[r2SCAN+rVV10] Cu2CdSnTeSe3 (Cm): density of states at the Fermi level with spin-orbit coupling = 0.00 per eV per atom
[r2SCAN] Li3BN2 (P42/mnm): bulk elastic modulus = 75 GPa
[r2SCAN] RuAl2 (I4/mmm): bulk elastic modulus = 185 GPa
[r2SCAN] NaLi2AlF6 (R3): aluminum 3p occupation number per atom = 0.5, occupied Al 3p band center relative to the valence band maximum = -2.67 eV, fluorine 2p occupation number per atom = 5.7, occupied F 2p band center relative to the valence band maximum = -1.33 eV
[r2SCAN+rVV10] PtSeS (P3m1), at 600 K: κ_L along a = 38 W m⁻¹ K⁻¹, phonon thermal conductivity along b = 38 W m⁻¹ K⁻¹, lattice thermal conductivity along [001] = 1.9 W m⁻¹ K⁻¹
[r2SCAN] Ca2SF2 (P-3m1), at 300 K: κ_L along a = 6.1 W m⁻¹ K⁻¹, phonon thermal conductivity along b = 6.1 W m⁻¹ K⁻¹, lattice thermal conductivity along [001] = 7.7 W m⁻¹ K⁻¹
[r2SCAN] V2WO8 (Cm) (remark: signs depend on the cell's orientation): SHG coefficient d32 = 5.08 pm/V, SHG coefficient d31 = 4.96 pm/V, SHG coefficient d11 = -4.83 pm/V, SHG coefficient d33 = 2.69 pm/V, SHG coefficient d12 = 1.25 pm/V, SHG coefficient d13 = 0.04 pm/V
[EAM (force field)] TaPd6Al (P4/mmm), +1% uniaxial strain along [001]: volume = 15.5 A^3/atom
[PBEsol] ordered Cs0.5K1.5Se (P-4m2): static dielectric constant ε_0 = 6.8
[r2SCAN shifted to the HSE06 gap] MgTiMoO6 (P4_2nm): static index of refraction (electronic only) = 2.50, ε_inf = 6.23, n(589 nm) = 2.68, long-wavelength birefringence = 0.069, optical anisotropy Δn (589 nm) = 0.055, E_onset (direct absorption, α = 1/μm) = 3.10 eV
[r2SCAN+rVV10] Cs2TeBr6(111) covered by Al(111) (remark: this method failed a lab check: work of separation): separation work = 0.46 J/m²
[HSE06, with r2SCAN's spin-orbit correction] scheelite-type ZrGeO4, wavelength: 193, thickness: 1200, diameter: 40, bias: 3, gap: HSE06, bands: semilocal: computed photodiode E_g = 5.77 eV